rMS-RPBEl predicts that tetragonal Nb<sub>4</sub>Ge<sub>3</sub> (I4/mmm, No. 139) (at the lattice parameters of Nb<sub>4</sub>Sn<sub>3</sub>) has a density of states within about 0.2 eV of the Fermi energy of 0.745 states/eV per atom.
r2SCAN meta-GGA gives InTe (Fm-3m) (-1.2% biaxial strain in the (111) plane) a density of states within about 0.2 eV of the Fermi energy of 0.470 states/eV per atom, a mean magnitude of the group velocity on the Fermi surface of 9.618 10⁵ m/s, a strain energy of 1.832 meV per atom and an average in-plane normal stress (+ tensile, − compressive) of -0.810 GPa.